Simulation summary

1. AlB2-type TiB$_{2}$ (P6/mmm): DFT (LDA) electronic DOS in a window of about ±0.4 eV centered on the Fermi energy 0.128 states/eV per atom
2. Ba2Au7Sn (P-4m2): DFT-r2SCAN average partial charge on barium by Bader partitioning 1.41 e, average partial charge on gold by Bader partitioning -0.48 e, average partial charge on tin by Bader partitioning 0.51 e
3. Sr$_{2}$Bi$_{2}$O$_{2}$Se$_{3}$ (C2/m): r2SCAN shifted to the HSE06 gap + spin-orbit coupling refractive index at 589 nm at 4° to the c axis 2.53, n (E ∥ b, λ = 589 nm) 4.46, index of refraction at 589 nm approximately perpendicular to the bc-plane 4.46
4. KTlPu$_{2}$Br$_{8}$ (P2/m): r2SCAN+rVV10 atomic volume 37.4 Å^3/atom
5. ThTl3 (Pm-3m): DFT-r2SCAN zz component of the Th electric-field-gradient tensor in its principal axis system 0.00 ×10²¹ V/m², zz component of the Tl electric-field-gradient tensor in its principal axis system 35.9 ×10²¹ V/m², Tl quadrupolar asymmetry parameter η$_{Q}$ 0.00
6. RhCu3 (Cmmm): DFT-r2SCAN plasma frequency ω$_{p}$ 5.67 eV, rms Fermi velocity ⟨v_F²⟩^(1/2) 4.76 ×10⁵ m/s, product of electrical resistivity ρ and carrier mean free path λ 7.95 ×10⁻¹⁶ Ω m², smallest intraband plasma frequency 5.02 eV, maximum plasma frequency 6.43 eV, resistivity–mean free path product along the best axis 5.73 ×10⁻¹⁶ Ω m²
7. Zr$_{2}$MnIn (Pmma): DFT-r2SCAN (remark: metallic, and in good metals electrons carry most of the heat) Debye temperature 230 K, minimum lattice contribution to the thermal conductivity 0.59 W/m-K
8. NaIn$_{2}$PaTe$_{4}$ (P2/m): r2SCAN+rVV10 5s-projected local density of states at the Fermi level per eV per indium atom 0.44, 5p-projected local density of states at the Fermi level per eV per indium atom 0.024, 6d-projected local density of states at the Fermi level per eV per protactinium atom 0.53, 5f-projected local density of states at the Fermi level per eV per protactinium atom 1.05, 5s-projected local density of states at the Fermi level per eV per tellurium atom 0.014, 5p-projected local density of states at the Fermi level per eV per tellurium atom 0.20
9. Ba$_{2}$NiRuSi$_{2}$ (P$\bar{4}$m2), 99Ru Mössbauer spectrum: r2SCAN+rVV10 δ(Ru) relative to metallic Ru -0.21 mm/s, Ru quadrupolar asymmetry parameter η$_{Q}$ 0.00
10. ErCoC2 (Amm2), neutral C vacancy, C-rich: DFT-r2SCAN formation energy of the unrelaxed defect 2.18 eV, ΔM$_{tot}$ (excluding 4f moments) 0.0 Bohr magnetons
11. Fe$_{6}$In$_{2}$SnSb (P$\bar{6}$m2): DFT-r2SCAN ΔH$_{f}$ 0.23 eV/atom
12. KBiMgI$_{6}$ (P312): r2SCAN+rVV10 ΔH$_{f}$ -0.99 eV/atom
13. InS (Pnnm): DFT-r2SCAN lowest zone-centre optic mode frequency (negative when imaginary) 41.42 cm^-1, mean electronic dielectric constant ε$_{∞}$ 7.828, long-wavelength refractive index n$_{∞}$ averaged over polarisation directions 2.798
14. Cs$_{2}$Rh$_{2}$NiS$_{4}$ (Cmme): TASK calculated lowest direct band-gap energy E$_{dir}$ 0.425 eV
15. ordered ZrSe$_{0.5}$S$_{1.5}$ (Pmn2$_{1}$): HSE06 + spin-orbit coupling σ/τ (undoped, 900 K) 0.0017 ×10¹⁸ per Ω m s
16. PdTa$_{3}$S$_{6}$ (P6$_{3}$/mcm): DFT-r2SCAN product of resistivity and electron mean free path along the least favourable axis 28.8 ×10⁻¹⁶ Ω m², spin polarization P of the electric current -1 %
17. Zr$_{4}$Co$_{7}$Ge$_{3}$Si$_{3}$ (R3m), neutral cobalt monovacancy (6-fold site), supercell of 34 atoms: DFT-HSE06 (remark: doubtful: the average over energy may be far from the value at the Fermi level itself, and can even change the other way) electronic DOS in a window of about ±0.4 eV centered on the Fermi energy 0.235 states/eV per atom
18. ordered Mg$_{0.5}$Hg$_{0.5}$Te (P3m1), (11$\bar{2}$0) face, 4.6-Å-thick slab: DFT-HSE06 average distance from each atom to its closest neighbor 2.735 Å, distance between the top and bottom atomic planes of the slab 2.822 Å, shortest nearest-neighbor distance 2.724 Å
19. Fe2Nb2O7 (C2/m): r2SCAN+U splitting between the top valence band and the next same-spin band 0.06 eV
20. Au$_{4}$GaGe (P2/m): DFT-r2SCAN modulus of elasticity in shear 17.7 GPa, elastic modulus (E) 50.1 GPa, lateral contraction ratio ν 0.42, mass per unit volume 14.3 g cm⁻³, bulk modulus under hydrostatic loading 88.4 GPa, universal anisotropy factor A$_{U}$ 2.7
21. PdNi$_{2}$Zn (P4/mmm): DFT-PBEsol elastic tensor component C$_{12}$ 180.8 GPa, elastic tensor component C$_{13}$ 159.0 GPa, elastic tensor component C$_{33}$ 240.9 GPa, elastic tensor component C$_{44}$ 100.1 GPa, max. atomic spin moment m$_{s}$ 0.493 Bohr magnetons, Poisson's ratio (Voigt–Reuss–Hill average) 0.344
22. Eu$_{3}$Pd$_{2}$ (R$\bar{3}$): r2SCAN+U T$_{CW}$ 115 K
23. CuAlGeSe4 (I-4), (110) surface, ending in half a plane of AlSe2 over Se, from the bulk band edges: DFT-r2SCAN surface electron affinity 4.87 eV
24. YbMnO$_{4}$ (I4$_{1}$/amd): r2SCAN+U ΔH$_{f}$ -2.32 eV/atom